Calculated properties

CaY3Pd4 in P4/mmm was studied in DFT (r2SCAN), where its density of states at the Fermi energy equals 0.53 per eV per atom.
Within rVV10, a two-dimensional structure of YBr3 (yttrium tribromide) in R-3 (number of layers: 3) is found to have a surface electron affinity (EA) of 3.71 eV.
Mg2AuZn in P4/mmm was studied in DFT (r2SCAN), where its free-carrier plasma energy without interband screening equals 8.27 eV, its lowest plasmon excitation energy equals 10.41 eV, its localized surface plasmon resonance quality factor −ε_1/ε_2 at 633 nm equals 2.5, its α_s (opaque sample) equals 13 %, its visible light transmittance of a 10 nm film equals 22 % and its spectral width of the indefinite-permittivity range equals 0.00 eV.
Within DFT (r2SCAN), PbHg2CdF8 in I-4m2 is found to have an in-plane electron effective mass m*_ab of 1.8 m₀ and an effective electron mass in the c direction of 1.9 m₀.
K3VCl6 in P21/c was studied in r²SCAN+U+rVV10, where its depth of the other spin channel's band edge below the valence band maximum equals 0.96 eV and its absolute difference between majority- and minority-spin CBM energies equals 1.20 eV.
Within DFT (r2SCAN), MnCoRuGe in F-43m is found to have a CIELAB lightness L* of 77, an a* of 1, a CIELAB yellow-blue coordinate b* of -1 and a CIELAB chroma of 1.
MnCo2B4 in Immm (spins parallel) was studied in hybrid DFT (HSE06), where its total magnetic moment per atom equals 0.49 Bohr magnetons per atom.
Fm-3m Al(110) on Fd-3m La2Zr2O7(110) was studied in r²SCAN+rVV10 with HSE06 band edges (remark: this method failed a lab check: a barrier's change between two metals on one substrate), where its Schottky barrier Φ_n equals 1.07 eV and its Schottky barrier Φ_p equals 4.47 eV.